Calculated properties

1. V3GaN (Cmcm): optPBE-vdW calculated energy gap 0.00 eV
2. HfZrAu (I4mm): DFT-r2SCAN (remark: metallic, and in good metals electrons carry most of the heat) bulk-to-shear modulus ratio 2.39, longitudinal speed of sound 4.07 km s⁻¹, transverse elastic wave velocity vt 2.11 km s⁻¹, mean acoustic wave velocity 2.36 km s⁻¹, Debye characteristic temperature 256 K, minimum lattice contribution to the thermal conductivity 0.61 W/(m K)
3. CmSI (R3̄m): r2SCAN+rVV10 absolute value of the nuclear quadrupole coupling constant of iodine 40.8 MHz, maximum iodine nuclear quadrupole resonance (NQR) frequency 12.2 MHz
4. Cd2ZnSe3 (Imm2): a thermal average over PBEsol's bands (fitted to HSE06's) m*_cond (electrons, HSE06 bands) 0.127 m_0
5. K₂Dy₂PaS₆ (C2/m): r2SCAN+rVV10 E_f -2.11 eV per atom
6. Cs₂NaAsBr₆ (Fm3̄m): r2SCAN+rVV10 calculated smallest direct gap 2.95 eV
7. Li2Tl2ThS4 (C2/m): DFT-r2SCAN effective mass of electrons at an angle of 21° to [101] 0.35 m_0, effective mass of electrons along the crystallographic b axis 0.55 m_0, effective mass of electrons at an angle of 18° to [101̄] 2.1 m_0
8. Ni3Si4 (C2/m): LDA (VWN) density of states within about 0.4 eV of the Fermi energy 0.325 states/eV per atom
9. Pt₃InB (R3̄m): DFT-r2SCAN G 43.8 GPa, Young's modulus (Y) 119 GPa, Poisson ratio (ν) 0.36, calculated density 14.7 g/cm^3, bulk modulus −V(∂P/∂V) 117 GPa, universal anisotropy factor AU 4.8
10. C18H32CdN6O8 (C2), O vacancy, site 4c at 0.04 0.62 0.17: r2SCAN+rVV10 with HSE06 band edges zero-phonon energy for electron capture at a centre of charge +1 4.34 eV, relaxation energy for electron capture in charge state +1 2.16 eV, emission maximum assuming radiative electron capture by a center of charge +1 2.18 eV, emission linewidth at 300 K for electron capture by the +1 charge state 1.02 eV
11. CaGa₄ (I4/mmm): DFT-PBEsol V/N 19.6 Å3/atom
12. La₄ON₂ (R3̄m): r2SCAN+rVV10 E_f -1.83 eV per atom
13. Sn₄S₂OSe₃Te₂ (Pm), +2.4% biaxial strain in (001), no Poisson relaxation: DFT (LDA) density of states within about 0.4 eV of the Fermi energy 0.236 states/eV per atom
14. Rb₄SeTe (R3̄m): MACE-MPA-0 (machine-learned potential) V/N 48.6 Å3/atom
15. β-Ga2O3 (C2/m), Al on Ga's site next to Cl on O's site: DFT-HSE06 binding energy for (Al_Ga-Cl_O)• from Al_Ga× + Cl_O• (positive means attraction) -0.05 eV
16. NbMn₄Pt (F4̄3m): DFT-r2SCAN principal component of the electric field gradient at the niobium site -1.68 ×10²¹ V/m², quadrupole asymmetry parameter for niobium 0.00, absolute value of the nuclear quadrupole coupling constant of niobium 13.0 MHz, maximum niobium nuclear quadrupole resonance (NQR) frequency 2.16 MHz, principal component of the electric field gradient at the manganese site 2.16 ×10²¹ V/m², quadrupole asymmetry parameter for manganese 0.77